We ran HSE06 on Li2CdCoN2 [Cm] (remark: doubtful: a missing or small moment may come from starting with too little spin, or none) and found that its volume of the unit cell (12 atoms) is 134.6 Å³. We ran PBEsol on scheelite-type lanthanum orthoarsenate and found that its volume of the unit cell is 318.3 Å³ and its number of atoms in the cell is 24.